Computed values

| Compound | Symmetry | Case | Theory | Remark | Result |
|---|---|---|---|---|---|
| wurtzite AlN | P63mc | Li on Al's site next to Y on Al's site | HSE06 | the host may rearrange around Li_Al–Y_Al(+2) | complex binding energy (> 0 is attractive) for Fermi level at the valence band maximum 0.92 eV |
| LaIO5 | C2/c | - | HSE06 | - | calculated direct gap E_g^dir 3.28 eV; calculated energy gap including spin-orbit interaction 3.04 eV; calculated min. direct gap (incl. SOC) 3.29 eV |
| CsBe2ScF8 | R-3 | - | r²SCAN | - | mean Bader atomic volume of cesium 37.5 Å^3; mean Bader atomic volume of beryllium 1.3 Å^3; mean Bader atomic volume of scandium 8.1 Å^3; mean Bader atomic volume of fluorine 16.5 Å^3 |
| V2AlSb3 | P-4m2 | - | r²SCAN | - | total magnetic moment per atom 0.00 μ_B/atom |
| trigonal chromium sulfide chloride (CrSCl) | P3m1 | two-dimensional (2D) nanosheet, 3-layer slab | LDA | - | cleavage energy 0.17 J/m^2 |
| hexagonal Ti4ZnC2P | P-6m2 | - | optB86b-vdW | - | E_f -0.84 eV atom⁻¹ |
| tetragonal NbCo4Ti5 | P4/mmm | - | r²SCAN | - | average volume per atom 14.2 A^3/atom |
| Fr2KAmCl6 | Fm-3m | - | r2SCAN+rVV10 | - | DOS-weighted average of E − E_VBM over occupied Cl 3p states -2.59 eV |
| P-gold monobromide | - | - | r2SCAN+rVV10 | - | bulk modulus divided by modulus of rigidity 2.49; longitudinal acoustic velocity 1.95 km/s; shear-wave speed c_s 1.00 km/s; average speed of sound 1.12 km/s; θ_Debye 111 K; κ_ph,min 0.24 W m-1 K-1 |
| SrMgAuSi2 | I-4m2 | - | PBEsol | - | E_f -0.53 eV atom⁻¹ |
| trigonal Sr3Ga2ZrO8 | P-3m1 | - | r²SCAN | - | electron band mass 0.48 m_e |
| monoclinic VO2·H2O | C2/c | - | r2SCAN+U | - | total magnetic moment per atom 0.00 μ_B/atom |